| formula | symmetry | system | method | remark | transition level above valence band (+2/+1) [eV] | transition level below conduction band (+2/+1) [eV] | transition level above valence band (+1/0) [eV] | transition level below conduction band (+1/0) [eV] |
|---|---|---|---|---|---|---|---|---|
| La4Si2O7Se3 | I41/amd | vacancy on the Se sublattice (V_Se), site at 0 0.75 0.12, multiplicity 4, Wyckoff letter a | DD-RSH-CAM | further charges may be stable | 2.43 | 1.46 | 3.17 | 0.72 |